- Ta$_{3}$W in Cmcm, #63: DFT-r2SCAN ⟨V$_{Bader}$⟩(Ta) 16.5 Å3, ⟨V$_{Bader}$⟩(W) 20.1 Å3
- Sr2Ca(BO3)2 in C2/m, (20-1) surface, ending in O over B, from the bulk band edges: DFT-HSE06 VBM depth below vacuum 6.62 eV